First-principles data

According to the RPA on formation and cohesion (on r²SCAN's orbitals), sapphire (aluminum oxide) has a cohesive energy by the RPA of 6.17 eV per atom and a formation energy by the RPA of -3.41 eV per atom. As measured, it has a cohesive energy of 731 kcal/mol (corundum) and a formation enthalpy of -1675.7 kJ/mol (α). According to r²SCAN+rVV10, AgAlTeS(101) [I2_12_12_1, No. 24] (Te termination above Al, from the bulk band edges) has a surface ionization energy of 5.64 eV. At the r2SCAN meta-GGA level, MgAg2Zn [Imm2] shows a plasma frequency of 7.24 eV, a rms Fermi velocity of 12.5 ×10⁵ m/s, a resistivity times mean free path of 12.3 ×10⁻¹⁶ Ω m², a lowest plasma frequency of 5.75 eV, a highest plasma frequency of 7.89 eV and a resistivity times mean free path along best axis of 10.9 ×10⁻¹⁶ Ω m². According to r²SCAN+rVV10 with HSE06 band edges, a bromine-for-selenium substitution (Br_Se) in monoclinic indium monoselenide (in the growth limit that most favours this defect) has a formation energy with Fermi level at valence band top (charge +1) of -0.49 eV and a formation energy with Fermi level at valence band top (charge 0) of 1.07 eV.